First-principles data

Compound & Symmetry & Functional & Result \\
\hline
CrAl$_{2}$S$_{4}$ & Fd$\bar{3}$m & DFT-r2SCAN & (V$_{xx}$ − V$_{yy}$)/V$_{zz}$ at the S site 0.00; absolute value of eQV_zz/h at the sulfur nucleus 0.385 MHz; highest NQR transition frequency for S 0.192 MHz \\
IrNi$_{3}$Y$_{2}$Ge$_{4}$ & P$\bar{4}$m2 & DFT-r2SCAN & (V$_{xx}$ − V$_{yy}$)/V$_{zz}$ at the Y site 1 \\
GaPdZr & P$\bar{6}$m2 & DFT-r2SCAN & (V$_{xx}$ − V$_{yy}$)/V$_{zz}$ at the Ga site 0.00; absolute value of eQV_zz/h at the gallium nucleus 44.9 MHz; highest NQR transition frequency for Ga 22.4 MHz \\
U$_{3}$PbK$_{4}$O$_{12}$ & Im$\bar{3}$m & DFT-r2SCAN & (V$_{xx}$ − V$_{yy}$)/V$_{zz}$ at the U site 0.00 \\
YLa$_{5}$Ca$_{2}$ & I4/mmm & DFT-r2SCAN & (V$_{xx}$ − V$_{yy}$)/V$_{zz}$ at the Ca site 0.00; (V$_{xx}$ − V$_{yy}$)/V$_{zz}$ at the Y site 0.00 \\
PtIrRh & P3m1 & DFT-r2SCAN & (V$_{xx}$ − V$_{yy}$)/V$_{zz}$ at the Rh site 0.00 \\
TlBiHgF6 & P-31c & DFT-r2SCAN & (V$_{xx}$ − V$_{yy}$)/V$_{zz}$ at the Tl site 0.00; bismuth electric field gradient (V$_{zz}$) 12.3 ×10²¹ V/m²; (V$_{xx}$ − V$_{yy}$)/V$_{zz}$ at the Bi site 0.00; absolute value of eQV_zz/h at the bismuth nucleus 125 MHz; highest NQR transition frequency for Bi 20.9 MHz \\
Ti$_{2}$CTe$_{2}$ & P$\bar{3}$m1 & r2SCAN+rVV10 & (V$_{xx}$ − V$_{yy}$)/V$_{zz}$ at the Te site 0.00 \\
PdCo$_{2}$Se$_{4}$ & Fd$\bar{3}$m & DFT-r2SCAN & (V$_{xx}$ − V$_{yy}$)/V$_{zz}$ at the Se site 0.00 \\
MgHfRh2 & P4/mmm & DFT-r2SCAN & (V$_{xx}$ − V$_{yy}$)/V$_{zz}$ at the Rh site 0.00 \\
AlGa$_{2}$Mo$_{12}$Si & Pmmm & DFT-r2SCAN & (V$_{xx}$ − V$_{yy}$)/V$_{zz}$ at the Si site 0.49 \\
AuPdHf & I4mm & DFT-r2SCAN & (V$_{xx}$ − V$_{yy}$)/V$_{zz}$ at the Hf site 0.00; palladium electric field gradient (V$_{zz}$) -5.97 ×10²¹ V/m²; (V$_{xx}$ − V$_{yy}$)/V$_{zz}$ at the Pd site 0.00 \\